| formula | symmetry | case | method | remark | result |
|---|---|---|---|---|---|
| PdPbS4 | C2/m | - | rVV10 | - | ΔH_f -0.2 eV/atom |
| Sr2Ag2ZrS5 | C2/m | - | r2SCAN + spin-orbit coupling | The undoped crystal's own electrons and holes change the coefficient by 10 μV/K or more up to 10¹⁸ per cm³ at 600 K and up to 10¹⁹ at 900 K, and the second set's often at heavier doping and lower temperature too. Those values, of which some even have their sign reversed, hang on the gap, and on giving electrons and holes the same relaxation time. r2SCAN usually makes a gap too narrow. HSE06 gives these bands a gap of 1.16 eV | intrinsic Seebeck coefficient at 300 K with DOS scattering 43 uV/K; intrinsic Seebeck coefficient at 900 K with DOS scattering -92 uV/K |
| Sr3Rh2Sb4 | C2/m | - | HSE06 | - | computed E_gap 0.0 eV |
| orthorhombic zinc vanadium oxide ZnVO₃ | Pnma | 300 K | r2SCAN+U | - | median heat-carrier MFP 15 nm; median heat-carrier speed 3.4 km s⁻¹; median relaxation time τ of the heat carriers 4.4 ps |
| PdZn3 | I4/mmm | - | r²SCAN | - | L* (CIELAB colour) 82; color coordinate a* -1; CIE b* 4; chroma (C*_ab) 4 |
| trigonal NbSeS | P3m1 | (1+1) SL | vdW-DF | - | N(E) within ~0.4 eV of E_F 0.563 states/eV per atom |
| tetragonal rubidium strontium neptunium oxide Rb₂SrNp₂O₇ | I4/mmm | - | r²SCAN | - | total magnetic moment per atom 0.0 μB per atom |
| monoclinic TlAsSe₂ | P2₁/c | - | optB86b-vdW | - | computed direct band gap 0.91 eV |